Calculated properties

* Ni₄CdSc [F4̄3m, cubic], +1% [001] uniaxial strain: PBEsol lowest ω_opt(Γ) (< 0 if imaginary) 130.4 cm⁻¹
* L12 Mn3Pt [Pm-3m]: PET-OMat-S (machine-learned potential) lowest ω_opt(Γ) (< 0 if imaginary) 132.6 cm⁻¹
* RhHgF₆ [R3̄, rhombohedral]: r²SCAN lowest ω_opt(Γ) (< 0 if imaginary) 96.15 cm⁻¹
* Sn₃Zr₂S₁₀ [P3̄m1, trigonal]: rVV10 lowest ω_opt(Γ) (< 0 if imaginary) 15.97 cm⁻¹
* PbAl₂Co₂Si [Imma, orthorhombic]: PBEsol lowest ω_opt(Γ) (< 0 if imaginary) 67.55 cm⁻¹
* ZnCr₂ [I4/mmm, tetragonal]: HSE06 (remark: not the ground state; doubtful) lowest ω_opt(Γ) (< 0 if imaginary) -72.59 cm⁻¹
* Ge2Sn7C [R3m]: PBEsol lowest ω_opt(Γ) (< 0 if imaginary) 26.93 cm⁻¹
* K2NiF4-type ZrBa₂O₄: HSE06 lowest ω_opt(Γ) (< 0 if imaginary) 79.08 cm⁻¹
* Zn₄SSe₂Te [Amm2, orthorhombic]: r²SCAN lowest ω_opt(Γ) (< 0 if imaginary) 48.65 cm⁻¹, lattice thermal conductivity at room temperature, averaged over x, y and z 10.76 W/(m K), directionally averaged lattice thermal conductivity at room temperature without isotope scattering 11.18 W/(m K)
* SrPb2O2Cl2 [C2/m]: rVV10 lowest ω_opt(Γ) (< 0 if imaginary) 51.50 cm⁻¹
* In₂RuFeSc₂ [Amm2, orthorhombic], +2.4% [100] uniaxial strain: r²SCAN lowest ω_opt(Γ) (< 0 if imaginary) 110.8 cm⁻¹
* InAl₂Rh₃ [P4/mmm, tetragonal]: PET-OMat-S (machine-learned potential) lowest ω_opt(Γ) (< 0 if imaginary) 83.08 cm⁻¹
* Ru₂Si [Fm3̄m, cubic]: CHGNet 0.3.0 (machine-learned potential) lowest ω_opt(Γ) (< 0 if imaginary) 140.2 cm⁻¹
* ZnMg₃Te₄ [P4̄3m, cubic]: PBEsol lowest ω_opt(Γ) (< 0 if imaginary) 50.56 cm⁻¹, one-third of the trace of the high-frequency dielectric tensor 6.340, zero-frequency electronic refractive index (directional average) 2.518, linear birefringence (e-ray index minus o-ray index) 0.000
* Rb₄SSe [R3̄m, rhombohedral]: PBEsol lowest ω_opt(Γ) (< 0 if imaginary) 43.83 cm⁻¹, one-third of the trace of the high-frequency dielectric tensor 3.343, zero-frequency electronic refractive index (directional average) 1.828, linear birefringence (e-ray index minus o-ray index) -0.001
* InScY₂As₄ [I4̄m2, tetragonal]: PET-MAD-S 1.6 (machine-learned potential) lowest ω_opt(Γ) (< 0 if imaginary) 16.25 cm⁻¹
* CuSnBi [F-43m], at 4.5 GPa: PBEsol lowest ω_opt(Γ) (< 0 if imaginary) 102.2 cm⁻¹
* Mg₅STe₄ [Imm2, orthorhombic]: PBEsol lowest ω_opt(Γ) (< 0 if imaginary) 37.57 cm⁻¹, one-third of the trace of the high-frequency dielectric tensor 5.456, zero-frequency electronic refractive index (directional average) 2.336
* PdSb₂ [Fm3̄m, cubic]: PBEsol lowest ω_opt(Γ) (< 0 if imaginary) 121.4 cm⁻¹
* TiW₂HfO₈ [Cmmm, orthorhombic]: PET-OMAD-S (machine-learned potential) lowest ω_opt(Γ) (< 0 if imaginary) 77.03 cm⁻¹
* ω-Ti, -0.75% [0001] uniaxial strain: HSE06 lowest ω_opt(Γ) (< 0 if imaginary) 116.5 cm⁻¹
* GaInO₃ [Cmc2₁, orthorhombic], +0.75% [100] uniaxial strain: rVV10 lowest ω_opt(Γ) (< 0 if imaginary) 70.93 cm⁻¹
* Ag₅Pt [P6̄m2, hexagonal]: PBEsol lowest ω_opt(Γ) (< 0 if imaginary) 33.44 cm⁻¹, phonon contribution to the basal-plane electrical resistivity at room temperature 2.233 uOhm cm, phonon-limited electrical resistivity ρ_c at room temperature 4.290 uOhm cm, electron-phonon coupling constant λ 0.159, electron MFP at room temperature 39.63 nm
* Tl₂Te [P3̄m1, trigonal]: optB86b-vdW lowest ω_opt(Γ) (< 0 if imaginary) 58.86 cm⁻¹